{"compound": "copper rhodium titanium oxide Cu2RhTiO6", "space_group": "Pnn2, #34", "method": "r2SCAN meta-GGA", "unit cell volume [Å³]": 396.0, "number of atoms in the cell": 40}
{"compound": "neodymium nickel gallium oxide Nd8NiGa7O24", "space_group": "P-1, #2", "method": "r2SCAN+U", "unit cell volume (40 atoms) [Å³]": 462.0, "volume per atom [Å³]": 11.55}
{"compound": "BaGa2SnO6", "space_group": "P4/mmm", "method": "MS-PBEl", "unit cell volume (10 atoms) [Å³]": 118.7}
{"compound": "yttrium indium aluminum nitride Y2In2AlN5", "space_group": "R-3m, #166", "method": "r2SCAN meta-GGA", "unit cell volume (hexagonal axes, 30 atoms) [Å³]": 376.4, "volume per atom [Å³]": 12.55}